{"compound": "non-crystalline Si26.2B11.8Ca4.2O24.2N33.5", "method": "r2SCAN+rVV10", "remark": "a learned potential made the glass", "vibrational entropy (300 K) [k_B per atom]": 1.42, "vibrational zero-point energy [meV atom⁻¹]": 112}
{"compound": "Mn2Fe3Al4", "space_group": "#164", "method": "PBEsol, quasi-harmonic to first order, at constant pressure, with the electrons' part, if any", "PBEsol specific heat at constant pressure at 300 K [J/(mol K)]": 211.5}
{"compound": "MnB", "space_group": "#63", "system": "biaxial ε∥ = -1.6%, (010) plane", "method": "PBEsol+DMFT", "γel [mJ/(mol K²)]": 15.176, "experimental value": "unstrained MnB (Pnma): Sommerfeld coefficient = 5.48 mJ/(mol K²)"}
{"compound": "Hf2NiSb", "space_group": "#11", "method": "DFT-r2SCAN", "formation energy relative to the convex hull [meV atom⁻¹]": 32, "cohesive energy of the solid [eV atom⁻¹]": 5.54, "N(EF) [per eV per atom]": 0.68, "Sommerfeld constant without mass enhancement [mJ/(mol K²)]": 6.40, "ρ_calc [g/cc]": 11.61, "formation energy E_f calculated with spin–orbit coupling (SOC) [eV atom⁻¹]": -0.558}
{"compound": "non-crystalline indium-antimony-tellurium (19 at.% In, 49 at.% Sb and 32 at.% Te)", "method": "r2SCAN+rVV10", "remark": "a learned potential made the glass", "vibrational entropy (300 K) [k_B per atom]": 5.99, "vibrational zero-point energy [meV atom⁻¹]": 17.2}
{"compound": "CuAu-ordered InAlAs2", "space_group": "P-4m2", "method": "r2SCAN+rVV10", "vibrational entropy at 50 K [J/(mol K)]": 16.4, "vibrational entropy at 100 K [J/(mol K)]": 45.2, "vibrational entropy at 200 K [J/(mol K)]": 94.4, "vibrational entropy at 298 K [J/(mol K)]": 129.6, "vibrational entropy at 600 K [J/(mol K)]": 196.0, "vibrational entropy at 1000 K [J/(mol K)]": 246.4}
{"compound": "ordered Zr0.5Ti0.5SeTe", "space_group": "#156", "method": "PBEsol+DMFT", "γel [mJ/(mol K²)]": 2.373}
{"compound": "Rh3In4", "space_group": "#166", "method": "DFT-r2SCAN", "formation energy relative to the convex hull [meV atom⁻¹]": 5, "cohesive energy of the solid [eV atom⁻¹]": 4.19, "N(EF) [per eV per atom]": 0.47, "Sommerfeld constant without mass enhancement [mJ/(mol K²)]": 7.77, "ρ_calc [g/cc]": 9.95}